With QSGW, we obtain for Ba2AuBi [Fm-3m] a QSGW direct band gap of 1.41 eV.